DFT results

[r²SCAN] BAs with 10^19.7 beryllium dopant atoms per cubic centimetre, synthesized at 850 °C with the anion share set to 0.6: base-10 logarithm of the hole concentration per cm³ = 19.70, acceptor ionization energy = 0.0464 eV, μ − μ_sat = 0.136 eV
[HSE (33% exact exchange) defect energies in mass action] AlSb with 10^19.9 beryllium dopant atoms per cubic centimetre, synthesized at 900 °C with the anion share set to 0.7: base-10 logarithm of the hole concentration per cm³ = 19.90, μ − μ_sat = 0.145 eV